Crystal  Symmetry  Theory  Result  measured
Sc$_3$Rh$_2$Pt  P4/mmm  r2SCAN  shear modulus μ 24.1 GPa; Young's modulus E 68.7 GPa; Poisson ratio 0.42; volumetric mass density 8.75 g/cm3; incompressibility K 148 GPa; universal anisotropy 27  -
Sr$_3$OS$_2$  C2/c  r2SCAN  shear modulus μ 34.2 GPa; Young's modulus E 84.6 GPa; Poisson ratio 0.24; volumetric mass density 3.90 g/cm3; incompressibility K 52.4 GPa; universal anisotropy 0.13  -
Cs$_2$Na$_2$B$_{10}$O$_{17}$  C2/c  r2SCAN  shear modulus μ 24.9 GPa; Young's modulus E 61.0 GPa; Poisson ratio 0.22; volumetric mass density 3.01 g/cm3; incompressibility K 30.4 GPa; universal anisotropy 4.3  -
Hf2RhAl3  P63/mmc  r2SCAN  shear modulus μ 95.1 GPa; Young's modulus E 236 GPa; Poisson ratio 0.24; volumetric mass density 8.98 g/cm3; incompressibility K 150 GPa; universal anisotropy 0.06  -
ordered Mg$_{0.2}$Zn$_{0.8}$Te  P3m1  r2SCAN  shear modulus μ 21 GPa; Young's modulus E 55 GPa  -
silver hexafluorotantalate  R$\bar{3}$  r2SCAN  shear modulus μ 5.3 GPa; Young's modulus E 13.6 GPa; Poisson ratio 0.29; volumetric mass density 5.16 g/cm3; incompressibility K 10.5 GPa; universal anisotropy 9.4  -
BaCuAg  P-6m2  r2SCAN  shear modulus μ 18.0 GPa; Young's modulus E 46.9 GPa; Poisson ratio 0.31; volumetric mass density 6.26 g/cm3; incompressibility K 39.2 GPa; universal anisotropy 0.17  -
YPdF$_6$  P$\bar{1}$  r2SCAN  shear modulus μ 16.4 GPa; Young's modulus E 38.4 GPa; Poisson ratio 0.17; volumetric mass density 4.33 g/cm3; incompressibility K 14.2 GPa; universal anisotropy 7.0  -
USiSe  I4/mmm  r2SCAN  shear modulus μ 56.8 GPa; Young's modulus E 139 GPa; Poisson ratio 0.23; volumetric mass density 8.79 g/cm3; incompressibility K 83.6 GPa; universal anisotropy 0.39  USiSe (tetragonal, P4/nmm): density 8.98 g/cm³ (X-ray density)
Cu2PtGa  P4/mmm  r2SCAN  shear modulus μ 50.6 GPa; Young's modulus E 139 GPa; Poisson ratio 0.37; volumetric mass density 12.4 g/cm3; incompressibility K 178 GPa; universal anisotropy 0.86  -
Dy$_2$NiAs$_2$  P6$_3$/mmc  r2SCAN  shear modulus μ 55.4 GPa; Young's modulus E 141 GPa; Poisson ratio 0.27; volumetric mass density 8.67 g/cm3; incompressibility K 103 GPa; universal anisotropy 0.17  -
La$_2$GeS  I4$_1$/amd  r2SCAN  shear modulus μ 41 GPa; Young's modulus E 101 GPa  -
MgZrMn$_2$Ge$_2$  P4mm  r2SCAN  shear modulus μ 63.1 GPa; Young's modulus E 154 GPa; Poisson ratio 0.22; volumetric mass density 5.93 g/cm3; incompressibility K 92.3 GPa; universal anisotropy 0.20  -
Cu$_6$NbVSe$_8$  P$\bar{4}$2m  r2SCAN  shear modulus μ 24.3 GPa; Young's modulus E 60.4 GPa; Poisson ratio 0.24; volumetric mass density 5.41 g/cm3; incompressibility K 39.0 GPa; universal anisotropy 0.23  -
Li$_3$Sr$_3$MgGa$_5$Al$_8$N$_{16}$  P1  r2SCAN  shear modulus μ 83 GPa; Young's modulus E 206 GPa  -
CaNi2Ge  P63/mmc  r2SCAN  shear modulus μ 40.7 GPa; Young's modulus E 105 GPa; Poisson ratio 0.29; volumetric mass density 5.49 g/cm3; incompressibility K 75.6 GPa; universal anisotropy 2.4  -
Ni$_4$Ir$_2$In$_2$C  P4/mmm  r2SCAN  shear modulus μ 66.7 GPa; Young's modulus E 181 GPa; Poisson ratio 0.35; volumetric mass density 12.4 g/cm3; incompressibility K 206 GPa; universal anisotropy 1.9  -
CaCd(AsO$_4$)(OH)  Pnnm  r2SCAN  shear modulus μ 24 GPa; Young's modulus E 64 GPa  -
ordered CdSe$_{0.75}$S$_{0.25}$  P$\bar{4}$3m  r2SCAN  shear modulus μ 16 GPa; Young's modulus E 43 GPa  -
Sr$_2$GeTe$_2$S$_2$  P2$_1$/m  r²SCAN+rVV10  shear modulus μ 20.1 GPa; Young's modulus E 50.9 GPa; Poisson ratio 0.26; volumetric mass density 4.69 g/cm3; incompressibility K 35.9 GPa; universal anisotropy 0.48  -
ZrCu4In  F-43m  r2SCAN  shear modulus μ 43.0 GPa; Young's modulus E 117 GPa; Poisson ratio 0.36; volumetric mass density 8.76 g/cm3; incompressibility K 140 GPa; universal anisotropy 2.0  -
MgNi$_3$O$_6$  Cmmm  r2SCAN  shear modulus μ 100 GPa; Young's modulus E 260 GPa  -
K$_5$U$_2$O$_4$F$_9$  C2/c  r2SCAN  shear modulus μ 16.1 GPa; Young's modulus E 42.2 GPa; Poisson ratio 0.31; volumetric mass density 4.43 g/cm3; incompressibility K 36.4 GPa; universal anisotropy 0.19  K5U2O4F9 (phase not stated): density 4.379 g/cm³ (293 K, triclinic)
Cu3Mo2O10  P21/c  r2SCAN  shear modulus μ 26.1 GPa; Young's modulus E 63.0 GPa; Poisson ratio 0.21; volumetric mass density 4.36 g/cm3; incompressibility K 31.9 GPa; universal anisotropy 1.6  -
Nb$_2$CrFe$_3$  P6$_3$/mmc  r2SCAN  shear modulus μ 85.9 GPa; Young's modulus E 221 GPa; Poisson ratio 0.29; volumetric mass density 8.21 g/cm3; incompressibility K 173 GPa; universal anisotropy 0.18  -
YRuBN  P4/nmm  r2SCAN  shear modulus μ 91.6 GPa; Young's modulus E 240 GPa; Poisson ratio 0.31; volumetric mass density 7.07 g/cm3; incompressibility K 209 GPa; universal anisotropy 0.22  -
FeCoSb$_4$  P2/m  r2SCAN  shear modulus μ 70.3 GPa; Young's modulus E 167 GPa; Poisson ratio 0.19; volumetric mass density 8.19 g/cm3; incompressibility K 85.8 GPa; universal anisotropy 1.1  -
LaCu2P2  I4/mmm  r2SCAN  shear modulus μ 43.8 GPa; Young's modulus E 115 GPa; Poisson ratio 0.31; volumetric mass density 6.38 g/cm3; incompressibility K 102 GPa; universal anisotropy 0.75  -
PdSnGe  F$\bar{4}$3m  r2SCAN  shear modulus μ 16.7 GPa; Young's modulus E 47.6 GPa; Poisson ratio 0.42; volumetric mass density 8.06 g/cm3; incompressibility K 100 GPa; universal anisotropy 0.00  -
TiNb$_{10}$  C2/m  r2SCAN  shear modulus μ 24.8 GPa; Young's modulus E 70.9 GPa; Poisson ratio 0.43; volumetric mass density 8.22 g/cm3; incompressibility K 168 GPa; universal anisotropy 2.8  -
BaLaCu2Si2  P-3m1  r2SCAN  shear modulus μ 35.5 GPa; Young's modulus E 90.5 GPa; Poisson ratio 0.27; volumetric mass density 5.45 g/cm3; incompressibility K 66.7 GPa; universal anisotropy 0.03  -
AsN$_9$  P2$_1$/c  r²SCAN+rVV10  shear modulus μ 9 GPa; Young's modulus E 23 GPa  -